Simulation summary

crystal	space group	functional	electron band mass [mₑ]
In3GaAlAs5	Cm	r2SCAN	0.04
Sc2InAlN4	P2/m	r2SCAN	0.53
ScAsSe	Pnma	r2SCAN	0.50
AgSb5O13	Cmcm	r2SCAN	0.30